With r2SCAN+rVV10, we obtain for Na4Ba3P4 (Immm) a shear modulus G of 27 GPa and a Young's modulus E of 65 GPa.